Simulation summary

Compound  Space group  System  Method  Remark  Result
Dy₂S₄Sr  Pnma  at 300 K  r²SCAN  -  lattice thermal conductivity (κ_l) along [100] 1.3 W m⁻¹ K⁻¹; κ_L,b 3.7 W m⁻¹ K⁻¹; c-axis lattice thermal conductivity 1.9 W m⁻¹ K⁻¹
Ag₇Cu₂  C2/m  -  r²SCAN  -  a 9.550 angstrom; unit cell dimension b 2.896 angstrom; c 11.37 angstrom; volumetric mass density 10.17 g/cm3; average distance from each atom to its closest neighbor 2.695 angstrom; β (conventional cell) 113.6 °
4H-Ag  P6₃/mmc  -2.4% uniaxial strain along [11-20]  r2SCAN+D3(BJ)  -  density of states within about 0.2 eV of the Fermi energy 0.261 states/eV per atom; mean Fermi velocity ⟨v_F⟩ 14.36 10⁵ m/s; uniaxial stress σ (positive in tension) -2.726 GPa
I-4 ZnGa2Se4(001) on Pmc21 AlInN2(100) [wurtzite (11-20)], fit 2  -  -  r2SCAN+rVV10 with HSE06 band edges  -  band offset VBM(ZnGa₂Se₄) − VBM(AlInN₂) 0.0535 eV; band offset CBM(ZnGa₂Se₄) − CBM(AlInN₂) -0.0334 eV
Cl₆OSr₄  P6₃mc  -  r2SCAN and r2SCAN+rVV10  signs depend on the cell's orientation  electronic contribution to the Pockels coefficient r51 0.02 pm/V; electronic contribution to the Pockels coefficient r33 -0.08 pm/V; electronic contribution to the Pockels coefficient r13 0.02 pm/V
C₂₈H₂₀N₆  P1̄  -  r2SCAN+rVV10 shifted to the HSE06 gap  -  refractive index n for 589 nm light polarised at 29° to the c axis 1.55; principal refractive index at 589 nm (42° from b) 1.95; real part of the refractive index at 589 nm with the electric field 31° off the a axis 2.11
MnO₄Pd  P2₁/c  -  r²SCAN  -  magnetic moment per atom 0.00 μ_B/atom
Ca3PBr3  Pm-3m  -  PET-OMAD-S (machine-learned potential)  -  enthalpy of formation -1.88 eV atom⁻¹
FeSb₂Zr₅  I4/mcm  -  r²SCAN  -  per-atom electron population of the occupied Sb(5p) states 3.7; occupied Sb 5p band center relative to the Fermi level -3.61 eV
NaTlTiCl6  P312  -  r2SCAN+rVV10  -  enthalpy of formation -1.79 eV atom⁻¹
CoNi2Cu  P4/mmm  -  r²SCAN  -  μ_0M 0.84 T; spin polarization at E_F -61 %
CdPH  Ama2  -  r²SCAN  -  enthalpy of formation -0.09 eV atom⁻¹
Ti₄W  I4/m  -  GGA-PBEsol  -  enthalpy of formation 0.02 eV atom⁻¹
CsLaS₂  R3̄m  point defect P_S, 1 in 14  vdW-DF-cx  -  cell spin magnetic moment 0.999 μB; maximum spin magnetic moment on a single atom 0.290 μB
brüggenite (Ca(IO₃)₂·H₂O)  -  -  r²SCAN  -  per-atom electron population of the occupied H(1s) states 0.4; centroid of the occupied H 1s PDOS (E_VBM = 0) -6.61 eV; per-atom electron population of the occupied I(5p) states 2.2; centroid of the occupied I 5p PDOS (E_VBM = 0) -4.84 eV; per-atom electron population of the occupied O(2p) states 5.0; centroid of the occupied O 2p PDOS (E_VBM = 0) -2.25 eV
ordered Si₀.₅Ge₀.₅  Fmmm  at 3 GPa  GFN1-xTB (tight binding)  -  min. optical phonon freq. at Γ (imag. as negative) 74.98 1/cm